DFT results

r²SCAN predicts that Bi2O9S2 (P-1) has a bulk modulus B_0 of 43 GPa.
r2SCAN+U gives Mg2CrTi2O8 (P21/c) a bulk modulus B_0 of 182 GPa.
r²SCAN gives AlZnAuTi (Pmmm) a bulk modulus B_0 of 129 GPa.
r2SCAN+D3(BJ) predicts that AlSCl (R3m) has a bulk modulus B_0 of 29 GPa.